First-principles data

r²SCAN run on IrZn3 [I4/mmm] (remark: metallic, and in good metals electrons carry most of the heat) finished: bulk-to-shear modulus ratio = 2.99, longitudinal wave velocity = 4.52 km/s, transverse elastic wave velocity vt = 2.18 km/s, average elastic wave velocity vm = 2.45 km/s, ΘD = 305 K, κ_min = 0.87 W/(m K)
r²SCAN run on ditantalum pentoxide [Cmcm] finished: bulk-to-shear modulus ratio = 3.33, longitudinal wave velocity = 4.81 km/s, transverse elastic wave velocity vt = 2.22 km/s, average elastic wave velocity vm = 2.51 km/s, ΘD = 309 K, κ_min = 0.88 W/(m K); vs measured: Ta2O5 (phase not stated): longitudinal speed of sound = 4.8 km/s (textured sputtered film, surface acoustic waves), transverse speed of sound = 2.6 km/s (textured sputtered film, surface acoustic waves)
r²SCAN run on Sr2Au3InGa4 [P-4m2] (remark: metallic, and in good metals electrons carry most of the heat) finished: bulk-to-shear modulus ratio = 2.54, longitudinal wave velocity = 3.53 km/s, transverse elastic wave velocity vt = 1.79 km/s, average elastic wave velocity vm = 2.01 km/s, ΘD = 214 K, κ_min = 0.51 W/(m K)
r2SCAN+rVV10 run on Ba6RhO [P-31m] (remark: metallic, and in good metals electrons carry most of the heat) finished: bulk-to-shear modulus ratio = 2.53, longitudinal wave velocity = 2.08 km/s, transverse elastic wave velocity vt = 1.06 km/s, average elastic wave velocity vm = 1.19 km/s, ΘD = 99 K, κ_min = 0.18 W/(m K)